Task: estimate the GGA-PBEsol result for Nb₂BC [Cmcm].
Answer: resistivity of a square wire of width 8 nm at 300 K 33.8 μΩ·cm